First-principles data

With DFT (r2SCAN), we obtain for Rb₃TbDy₂O₆ (rubidium terbium dysprosium oxide) (space group C2/m) a volume of the unit cell of 411.1 Å³ and a number of atoms in the cell of 24.
Calculations on BaMn₂P₂ (barium manganese phosphide) (space group I4/mmm) with DFT (r2SCAN) yield a unit-cell volume of 212.9 Å³ and a number of formula units Z of 2.
Calculations on sodium antimony disulfide (space group P4/mmm) with WC yield a unit cell volume of 84.34 Å³ and a number of atoms in the cell of 4.
With SevenNet-0 (machine-learned potential), we obtain for Pt₂Co₃Ge₂Si₃ (space group P3m1) a volume of the conventional unit cell (10 atoms) of 152.9 Å³.
Calculations on ZrPt₃S₈ (zirconium platinum sulfide) (space group P3̄m1) with r2SCAN+D3(BJ) yield a conventional cell volume (12 atoms) of 239.3 Å³.
With DFT (r2SCAN), we obtain for Mg₃Mn₃V₂S₈ (magnesium manganese vanadium sulfide) (space group P3̄m1) a unit cell volume of 274.6 Å³ and a number of atoms in the cell of 16.
Calculations on y-yttrium disilicate with DFT (r2SCAN) yield a unit cell volume (Z = 2) of 282.7 Å³.
With DFT-PBEsol, we obtain for Ta₂ZrSi₃C₆ (space group P3m1) a volume of the conventional unit cell (12 atoms) of 149.3 Å³.
Calculations on WMo₂STe₂Se₃ (space group Cm) with r2SCAN+rVV10 yield a conventional cell volume (18 atoms) of 397.0 Å³ and a volume per atom of 22.06 Å³.
With MACE-MPA-0 (machine-learned potential), we obtain for HZO (space group Pmmn) a unit cell volume (12 atoms) of 138.3 Å³.
Calculations on MgZn₃O₄ (magnesium zinc oxide) (space group Cmc2₁) with DFT (r2SCAN) yield a volume of the conventional unit cell of 379.2 Å³ and a number of formula units Z of 4.
Calculations on Y₄GaN₅ (yttrium gallium nitride) (space group Immm) with DFT (r2SCAN) yield a volume of the conventional unit cell of 274.9 Å³, a number of atoms in the cell of 20 and a volume per atom of 13.74 Å³.
Calculations on Cs₂ZnGeTe₄ (space group I4̄2m) with PET-OMat-S (machine-learned potential) yield a conventional cell volume of 627.8 Å³ and a number of formula units Z of 2.
With SevenNet-0 (machine-learned potential), we obtain for Si6CSnGe4 (space group Cm) a unit-cell volume of 485.5 Å³ and a number of formula units Z of 2.
With DFT (r2SCAN), we obtain for CaTiAsH (space group P4/nmm) a volume of the unit cell (8 atoms) of 137.4 Å³ and a volume per atom of 17.17 Å³.
Calculations on Ba2CdSi2O7 (space group P-421m) with DFT (r2SCAN) yield a volume of the unit cell of 388.8 Å³, a number of atoms in the cell of 24 and a volume per atom of 16.20 Å³.
Calculations on FrAuS (space group Cmcm) with DFT (LDA) yield a conventional cell volume (Z = 4) of 425.4 Å³.
With rev-vdW-DF2, we obtain for PbZnSe₂ (lead zinc selenide) (space group Cm) a volume of the conventional unit cell of 222.8 Å³ and a number of formula units Z of 2.
With optB88-vdW, we obtain for intermetallic Ti₂TaCu₃ (space group P2/m) a cell volume (Z = 1) of 88.12 Å³.
Calculations on intermetallic CrRh₆Ir₂ (space group C2/m) with DFT (r2SCAN) yield a cell volume V of 247.1 Å³ and a number of formula units Z of 2.
With DFT (LDA), we obtain for MgCdZn₂O₄ (magnesium cadmium zinc oxide) (space group R3m) a unit cell volume (hexagonal axes) of 298.0 Å³, a number of atoms in the cell of 24 and a volume per atom of 12.42 Å³.
Calculations on Sc4InAl (space group P-6m2) with DFT-PBEsol yield a unit cell volume (6 atoms) of 129.0 Å³.
Calculations on intermetallic Y₅IrAu₄ (space group P4/mmm) with DFT (r2SCAN) yield a unit-cell volume of 223.9 Å³ and a number of atoms in the cell of 10.
Calculations on platinum diselenide (space group P3̄m1) with rVV10 yield a unit cell volume (Z = 1) of 65.73 Å³.